We ran r2SCAN on Pd8Fe2As in No. 12 and found that its energy above the ground-state hull is 64 meV/atom, its crystal binding energy relative to isolated atoms is 4.28 eV/atom, its density of states at the Fermi level is 0.53 per eV per atom, its bare Sommerfeld coefficient is 13.9 mJ/(mol K²) and its density ρ is 10.65 g/cm^3.
We ran r2SCAN+rVV10 on Cs2CuCrSe4 in Fddd and found that its energy above the ground-state hull is 44 meV/atom, its crystal binding energy relative to isolated atoms is 3.43 eV/atom, its density of states at the Fermi level is 0.51 per eV per atom, its bare Sommerfeld coefficient is 9.60 mJ/(mol K²) and its density ρ is 4.64 g/cm^3.
When BeNiLa2I in No. 187 is calculated with r2SCAN+rVV10, the energy above the ground-state hull is 0.0 meV/atom, the crystal binding energy relative to isolated atoms is 4.46 eV/atom, the density of states at the Fermi level is 0.52 per eV per atom, the bare Sommerfeld coefficient is 6.15 mJ/(mol K²), the density ρ is 6.17 g/cm^3 and the SOC-corrected formation energy is -0.713 eV/atom.
We ran r2SCAN on Zr2MnCaN4 in No. 63 and found that its energy above the ground-state hull is 72 meV/atom, its crystal binding energy relative to isolated atoms is 5.94 eV/atom, its density of states at the Fermi level is 0.12 per eV per atom, its bare Sommerfeld coefficient is 2.32 mJ/(mol K²) and its density ρ is 5.39 g/cm^3.
When Ca2Ba in No. 71 is calculated with r2SCAN, the energy above the ground-state hull is 34 meV/atom, the crystal binding energy relative to isolated atoms is 2.04 eV/atom, the density of states at the Fermi level is 1.00 per eV per atom, the bare Sommerfeld coefficient is 7.08 mJ/(mol K²) and the density ρ is 2.40 g/cm^3.
We ran r2SCAN on SnAu4Pd4 in No. 139 and found that its energy above the ground-state hull is 83 meV/atom, its crystal binding energy relative to isolated atoms is 3.89 eV/atom, its density of states at the Fermi level is 0.37 per eV per atom, its bare Sommerfeld coefficient is 7.92 mJ/(mol K²), its density ρ is 14.73 g/cm^3 and its SOC-corrected formation energy is -0.184 eV/atom.
When Ni9Mg5P7 in No. 174 is calculated with r2SCAN, the energy above the ground-state hull is 3 meV/atom, the crystal binding energy relative to isolated atoms is 4.17 eV/atom, the density of states at the Fermi level is 0.48 per eV per atom, the bare Sommerfeld coefficient is 23.9 mJ/(mol K²) and the density ρ is 5.36 g/cm^3.
We ran r2SCAN on Nb6CP2 in No. 14 and found that its energy above the ground-state hull is 80 meV/atom, its crystal binding energy relative to isolated atoms is 6.62 eV/atom, its density of states at the Fermi level is 0.52 per eV per atom, its bare Sommerfeld coefficient is 11.07 mJ/(mol K²) and its density ρ is 7.57 g/cm^3.
We ran r2SCAN on Pd4Ni2As3 in No. 38 and found that its energy above the ground-state hull is 32 meV/atom, its crystal binding energy relative to isolated atoms is 4.14 eV/atom, its density of states at the Fermi level is 0.60 per eV per atom, its bare Sommerfeld coefficient is 12.78 mJ/(mol K²) and its density ρ is 9.82 g/cm^3.
We ran r2SCAN on Sn3AuSr2 in No. 69 and found that its energy above the ground-state hull is 31 meV/atom, its crystal binding energy relative to isolated atoms is 3.48 eV/atom, its density of states at the Fermi level is 0.24 per eV per atom, its bare Sommerfeld coefficient is 3.30 mJ/(mol K²), its density ρ is 6.56 g/cm^3 and its SOC-corrected formation energy is -0.686 eV/atom.
When Al5Ni3Zr2 in No. 36 is calculated with r2SCAN, the energy above the ground-state hull is 42 meV/atom, the crystal binding energy relative to isolated atoms is 4.97 eV/atom, the density of states at the Fermi level is 0.40 per eV per atom, the bare Sommerfeld coefficient is 9.4 mJ/(mol K²) and the density ρ is 5.43 g/cm^3.
We ran r2SCAN on Rh4Ni4Fe in No. 139 and found that its energy above the ground-state hull is 51 meV/atom, its crystal binding energy relative to isolated atoms is 5.01 eV/atom, its density of states at the Fermi level is 1.00 per eV per atom, its bare Sommerfeld coefficient is 21.24 mJ/(mol K²) and its density ρ is 10.47 g/cm^3.
When AlPt3Fe2 in No. 65 is calculated with r2SCAN, the energy above the ground-state hull is 15 meV/atom, the crystal binding energy relative to isolated atoms is 5.58 eV/atom, the density of states at the Fermi level is 0.41 per eV per atom, the bare Sommerfeld coefficient is 5.82 mJ/(mol K²), the density ρ is 14.26 g/cm^3 and the SOC-corrected formation energy is -0.561 eV/atom.
When Ga2Mn2Y2C in No. 12 is calculated with r2SCAN, the energy above the ground-state hull is 0.0 meV/atom, the crystal binding energy relative to isolated atoms is 4.55 eV/atom, the density of states at the Fermi level is 0.38 per eV per atom, the bare Sommerfeld coefficient is 6.23 mJ/(mol K²) and the density ρ is 5.91 g/cm^3.
When CaFeNiAs2 in I-4m2 is calculated with r2SCAN, the energy above the ground-state hull is 12 meV/atom, the crystal binding energy relative to isolated atoms is 4.07 eV/atom, the density of states at the Fermi level is 0.39 per eV per atom, the bare Sommerfeld coefficient is 4.55 mJ/(mol K²) and the density ρ is 5.82 g/cm^3.
When Co2BiO6 in No. 162 is calculated with r2SCAN+U, the energy above the ground-state hull is 99 meV/atom, the density of states at the Fermi level is 0.58 per eV per atom, the bare Sommerfeld coefficient is 12.33 mJ/(mol K²), the density ρ is 7.65 g/cm^3 and the SOC-corrected formation energy is -0.927 eV/atom.
When AgCu3 in No. 12 is calculated with r2SCAN, the energy above the ground-state hull is 86 meV/atom, the crystal binding energy relative to isolated atoms is 3.55 eV/atom, the density of states at the Fermi level is 0.28 per eV per atom, the bare Sommerfeld coefficient is 2.64 mJ/(mol K²) and the density ρ is 9.55 g/cm^3.
When Pt10YCa in No. 47 is calculated with r2SCAN, the energy above the ground-state hull is 0.0 meV/atom, the crystal binding energy relative to isolated atoms is 5.92 eV/atom, the density of states at the Fermi level is 0.65 per eV per atom, the bare Sommerfeld coefficient is 18.5 mJ/(mol K²), the density ρ is 15.91 g/cm^3 and the SOC-corrected formation energy is -0.645 eV/atom.
We ran r2SCAN on ZrMg2 in No. 12 and found that its energy above the ground-state hull is 25 meV/atom, its crystal binding energy relative to isolated atoms is 3.03 eV/atom, its density of states at the Fermi level is 0.65 per eV per atom, its bare Sommerfeld coefficient is 4.59 mJ/(mol K²) and its density ρ is 3.46 g/cm^3.
We ran r2SCAN on MoPd4Pt in P2/m and found that its energy above the ground-state hull is 65 meV/atom, its crystal binding energy relative to isolated atoms is 4.72 eV/atom, its density of states at the Fermi level is 0.87 per eV per atom, its bare Sommerfeld coefficient is 12.30 mJ/(mol K²), its density ρ is 13.24 g/cm^3 and its SOC-corrected formation energy is -0.099 eV/atom.
When Ba6SrCa8 in R-3 is calculated with r2SCAN, the energy above the ground-state hull is 60 meV/atom, the crystal binding energy relative to isolated atoms is 2.00 eV/atom, the density of states at the Fermi level is 0.68 per eV per atom, the bare Sommerfeld coefficient is 23.9 mJ/(mol K²) and the density ρ is 2.59 g/cm^3.
We ran r2SCAN on La8RuGa2 in C2/m and found that its energy above the ground-state hull is 53 meV/atom, its crystal binding energy relative to isolated atoms is 4.28 eV/atom, its density of states at the Fermi level is 0.75 per eV per atom, its bare Sommerfeld coefficient is 19.5 mJ/(mol K²) and its density ρ is 6.87 g/cm^3.
When In2Ru3La12 in No. 139 is calculated with r2SCAN, the energy above the ground-state hull is 81 meV/atom, the crystal binding energy relative to isolated atoms is 4.47 eV/atom, the density of states at the Fermi level is 1.07 per eV per atom, the bare Sommerfeld coefficient is 42.8 mJ/(mol K²) and the density ρ is 6.77 g/cm^3.
When GaAuCu2 in No. 119 is calculated with r2SCAN, the energy above the ground-state hull is 22 meV/atom, the crystal binding energy relative to isolated atoms is 3.61 eV/atom, the density of states at the Fermi level is 0.30 per eV per atom, the bare Sommerfeld coefficient is 2.88 mJ/(mol K²), the density ρ is 11.84 g/cm^3 and the SOC-corrected formation energy is -0.114 eV/atom.
We ran r2SCAN on AlNi3Sc2 in No. 194 and found that its energy above the ground-state hull is 0.0 meV/atom, its crystal binding energy relative to isolated atoms is 4.86 eV/atom, its density of states at the Fermi level is 0.65 per eV per atom, its bare Sommerfeld coefficient is 9.12 mJ/(mol K²) and its density ρ is 5.69 g/cm^3.
When Ag2La2Sr in No. 63 is calculated with r2SCAN, the energy above the ground-state hull is 45 meV/atom, the crystal binding energy relative to isolated atoms is 3.26 eV/atom, the density of states at the Fermi level is 0.96 per eV per atom, the bare Sommerfeld coefficient is 11.30 mJ/(mol K²) and the density ρ is 6.30 g/cm^3.
We ran r2SCAN+rVV10 on 1T-VS2 in P-3m1 and found that its energy above the ground-state hull is 27 meV/atom, its crystal binding energy relative to isolated atoms is 4.73 eV/atom, its density of states at the Fermi level is 0.15 per eV per atom, its bare Sommerfeld coefficient is 1.05 mJ/(mol K²) and its density ρ is 3.62 g/cm^3.
We ran r2SCAN+rVV10 on PuHg2Rb2Te4 in No. 12 and found that its energy above the ground-state hull is 57 meV/atom, its crystal binding energy relative to isolated atoms is 2.76 eV/atom, its density of states at the Fermi level is 0.39 per eV per atom, its bare Sommerfeld coefficient is 8.28 mJ/(mol K²), its density ρ is 6.85 g/cm^3 and its SOC-corrected formation energy is -0.874 eV/atom.
When InFe4Y in No. 216 is calculated with r2SCAN, the energy above the ground-state hull is 180 meV/atom, the crystal binding energy relative to isolated atoms is 4.22 eV/atom, the density of states at the Fermi level is 0.45 per eV per atom, the bare Sommerfeld coefficient is 6.42 mJ/(mol K²) and the density ρ is 7.43 g/cm^3.
When ZnIr3Mg6 in No. 12 is calculated with r2SCAN, the energy above the ground-state hull is 84 meV/atom, the crystal binding energy relative to isolated atoms is 3.61 eV/atom, the density of states at the Fermi level is 0.43 per eV per atom, the bare Sommerfeld coefficient is 10.2 mJ/(mol K²), the density ρ is 7.47 g/cm^3 and the SOC-corrected formation energy is -0.297 eV/atom.
When La8Si5As in I-4 is calculated with r2SCAN, the energy above the ground-state hull is 2 meV/atom, the crystal binding energy relative to isolated atoms is 5.02 eV/atom, the density of states at the Fermi level is 0.81 per eV per atom, the bare Sommerfeld coefficient is 26.9 mJ/(mol K²) and the density ρ is 5.43 g/cm^3.
When Pu2H3Cl in No. 164 is calculated with r2SCAN, the energy above the ground-state hull is 58 meV/atom, the crystal binding energy relative to isolated atoms is 3.46 eV/atom, the density of states at the Fermi level is 0.57 per eV per atom, the bare Sommerfeld coefficient is 8.10 mJ/(mol K²), the density ρ is 9.87 g/cm^3 and the SOC-corrected formation energy is -0.936 eV/atom.